{"compound": "BaAl", "space_group": "Cmcm, No. 63", "method": "DFT (PBEsol)", "unit cell volume [Å³]": 285.4, "number of formula units Z": 4, "volume per atom [Å³]": 35.68}
{"compound": "CuBiTe₂", "space_group": "R3̄m, No. 166", "method": "DFT (PBEsol)", "cell volume V (hexagonal axes, 12 atoms) [Å³]": 308.3}
{"compound": "Mg₄CdBeS₆", "space_group": "P2/m, No. 10", "method": "DFT (PBEsol)", "unit cell volume (12 atoms) [Å³]": 203.7}
{"compound": "CsCu₃S₂", "space_group": "C2/m, No. 12", "method": "r2SCAN0", "cell volume (Z = 4) [Å³]": 478.0}
{"compound": "HfMoP", "space_group": "P-62m", "method": "r2SCAN meta-GGA", "cell volume V (Z = 3) [Å³]": 140.5, "volume per atom [Å³]": 15.61}
{"compound": "Al₃BAs₄", "space_group": "R3m, No. 160", "method": "PBE0", "volume of the conventional unit cell (hexagonal axes) [Å³]": 492.6, "number of atoms in the cell": 24}
{"compound": "SiGe₃O₈", "space_group": "P1, No. 1", "method": "r2SCAN meta-GGA", "unit cell volume [Å³]": 190.7, "number of atoms in the cell": 12}
{"compound": "InAlN₂", "space_group": "P3m1, No. 156", "method": "PBE+D3", "unit cell volume (4 atoms) [Å³]": 52.18}